Within HSE06 hybrid DFT, the As1 F1 Mg1 Sr1 (101) surface (space group P4/nmm, #129) (Sr termination above MgF, from the bulk band edges) is found to have a surface ionization potential of 3.4 eV.
Within r2SCAN+rVV10, Ga$_{0.61}$Si$_{0.24}$In$_{0.08}$Zn$_{0.07}$O$_{1.585}$ glass (remark: a learned potential made the glass) is found to have a minimum thermal conductivity κ$_{min}$ at 300 K from the Cahill model of 0.99 W m⁻¹ K⁻¹, a Cahill–Pohl κ$_{min}$ in the high-temperature limit of 1.1 W m⁻¹ K⁻¹, a compressional wave velocity of 5.29 km/s and a S-wave velocity of 2.84 km/s.
Within derived from G0W0 from HSE06, Mg3CdTe4 (space group P-43m) is found to have a one-shot GW bandgap correction ΔE$_g$ on top of HSE06 of 0.73 eV.
C$_9$H$_{10}$Br$_3$NO (space group P$\bar{1}$, #2) was studied in r2SCAN+rVV10, where its N quadrupolar coupling magnitude equals 5.04 MHz and its highest nuclear quadrupole resonance frequency of nitrogen equals 3.87 MHz.
Within r2SCAN+rVV10, K5 O6 Rb7 (space group Amm2, #38) is found to have a calculated direct band gap of 0.94 eV.
Within r2SCAN meta-GGA, the Ba2 Hf1 O6 Sn1 (311) surface (space group Fm$\bar{3}$m, #225) (a half-occupied layer of Sn termination above BaO$_3$) is found to have a Δz of surface Sn (positive away from the slab center) of 0.03 Å.
A dilute Bi solute in C40 TiSi$_2$ was studied in r2SCAN meta-GGA, where its E$_{sol}$(Bi) equals 2.19 eV, its ΔH$_{sol}$(Bi) at saturation equals 2.19 eV and its volume change per Bi solute atom equals 14.2 Å^3.
Fe1 Ir3 Sc4 (space group I4/mmm, #139) was studied in r2SCAN meta-GGA, where its magnetization M equals 0.0 μB per atom.